Computed values

Calculations on MgCrSiO5 (C2/c) with r2SCAN+U yield a zz component of the Mg electric-field-gradient tensor in its principal axis system of 2.92 ×10²¹ V/m², a ηQ(Mg) of 0.44, an absolute value of the nuclear quadrupole coupling constant of magnesium of 14.1 MHz, a highest NQR transition frequency for Mg of 4.08 MHz, a zz component of the Cr electric-field-gradient tensor in its principal axis system of 5.43 ×10²¹ V/m² and a ηQ(Cr) of 0.82.
With r2SCAN meta-GGA, we obtain for Rb2CuVO4 (Pnma) a calculated band-gap energy of 2.5 eV.
Calculations on Y6RhBr10 (P-1) with r2SCAN+rVV10 yield a zz component of the Rh electric-field-gradient tensor in its principal axis system of 20.4 ×10²¹ V/m² and a ηQ(Rh) of 0.09.
With r2SCAN meta-GGA, we obtain for Ti12ZnGa3 (P4/mmm) a maximum integrated spin magnetization within an atomic sphere of 0.57 μB and a min E(other magnetic orders) − min E(altermagnetic orders) of -8.4 meV per magnetic atom.